DFT results

* Ca$_2$MgIr$_3$ (P6$_3$/mmc, hexagonal): r2SCAN meta-GGA ρλ along the worst axis 57.1 ×10⁻¹⁶ Ω m², degree of transport spin polarisation -5 %
* Ti$_4$Co$_4$Ge$_7$ (I4/mmm, tetragonal): r2SCAN meta-GGA ρλ along the worst axis 34.1 ×10⁻¹⁶ Ω m²
* ScTaNi₄Al₂ (P4/mmm, No. 123): r2SCAN meta-GGA ρλ along the worst axis 11.3 ×10⁻¹⁶ Ω m²
* Nd2Zn5Sn (Cmcm): r2SCAN meta-GGA ρλ along the worst axis 62.6 ×10⁻¹⁶ Ω m²
* dhcp yttrium: r2SCAN meta-GGA ρλ along the worst axis 33.1 ×10⁻¹⁶ Ω m²
* V$_2$Fe$_4$Al$_3$ (P$\bar{3}$m1, trigonal): r2SCAN meta-GGA ρλ along the worst axis 26.1 ×10⁻¹⁶ Ω m²
* CeAuGe (P6$_3$/mmc, hexagonal): r2SCAN meta-GGA ρλ along the worst axis 143 ×10⁻¹⁶ Ω m², degree of transport spin polarisation -34 %
* BaLaPt$_8$B$_2$ (P6/mmm, hexagonal): r2SCAN meta-GGA ρλ along the worst axis 38.5 ×10⁻¹⁶ Ω m²
* CrPdPt$_4$ (Pmmm, orthorhombic): r2SCAN meta-GGA ρλ along the worst axis 11.3 ×10⁻¹⁶ Ω m²
* Ni$_2$MnPtO$_8$ (P2/m, monoclinic): r2SCAN+U ρλ along the worst axis 49.6 ×10⁻¹⁶ Ω m², degree of transport spin polarisation 100 %
* Ca$_2$InSi$_2$ (Cmmm, orthorhombic): r2SCAN meta-GGA ρλ along the worst axis 21.5 ×10⁻¹⁶ Ω m²
* CuS$_2$F (C222$_1$, orthorhombic): r2SCAN+rVV10 ρλ along the worst axis 82.9 ×10⁻¹⁶ Ω m²
* Ti$_2$ZnAl (P4/mmm, tetragonal): r2SCAN meta-GGA ρλ along the worst axis 20.6 ×10⁻¹⁶ Ω m², degree of transport spin polarisation -1 %
* Sc$_3$MnAl$_3$Sn$_2$ (P$\bar{6}$2m, hexagonal): r2SCAN meta-GGA ρλ along the worst axis 34.0 ×10⁻¹⁶ Ω m²
* VMnNiPt (Pmmm): r2SCAN meta-GGA ρλ along the worst axis 17.1 ×10⁻¹⁶ Ω m², degree of transport spin polarisation -39 %
* Pd$_5$IrTe$_{12}$ (C2/m, monoclinic): r2SCAN+rVV10 ρλ along the worst axis 36.4 ×10⁻¹⁶ Ω m²
* ZnAlSn$_2$As$_4$ (I$\bar{4}$2m, tetragonal): r2SCAN+rVV10 ρλ along the worst axis 34.7 ×10⁻¹⁶ Ω m²
* W2SiP (P4mm): r2SCAN meta-GGA ρλ along the worst axis 14.1 ×10⁻¹⁶ Ω m²
* Mg$_4$Rh (Pbam, orthorhombic): r2SCAN meta-GGA ρλ along the worst axis 14.6 ×10⁻¹⁶ Ω m²
* BaCa$_2$Ir (Cmcm, orthorhombic): r2SCAN+rVV10 ρλ along the worst axis 30.7 ×10⁻¹⁶ Ω m²
* ordered Hf$_{0.4}$Zr$_{0.6}$ (C2/c, monoclinic): r2SCAN meta-GGA ρλ along the worst axis 20.4 ×10⁻¹⁶ Ω m²
* YMg$_5$Ni$_2$ (Immm, orthorhombic): r2SCAN meta-GGA ρλ along the worst axis 15.0 ×10⁻¹⁶ Ω m²
* Ca4Ag2Zn (R-3m): r2SCAN meta-GGA ρλ along the worst axis 17.7 ×10⁻¹⁶ Ω m²
* Sc$_3$NiSi$_3$ (C2/m, monoclinic): r2SCAN meta-GGA ρλ along the worst axis 31.8 ×10⁻¹⁶ Ω m²